| Compound | Space group | Functional | Result |
|---|---|---|---|
| tetragonal Cs₂SnICl₃ | I4mm | r2SCAN+rVV10 shifted to the HSE06 gap | n_o(589 nm) 2.66; real part of the refractive index for E ∥ c at 589 nm 2.00 |
| CsSrMnS4 | P21/m | r2SCAN+rVV10 shifted to the HSE06 gap | refractive index at 22° from [001] at a wavelength of 589 nm 2.27; refractive index n_b at 589 nm 2.54; refractive index at 589 nm in a direction 43° from the a axis 2.55 |
| rhombohedral KIn₃Cr₂O₈(OH)₆ | R3̄m | r2SCAN shifted to the HSE06 gap | n_o(589 nm) 1.91; real part of the refractive index for E ∥ c at 589 nm 1.95 |
| Ba(OH)F | Pmn21 | r2SCAN shifted to the HSE06 gap | real part of the refractive index for E ∥ a at 589 nm 1.56; refractive index n_b at 589 nm 1.55; real part of the refractive index for E ∥ c at 589 nm 1.54 |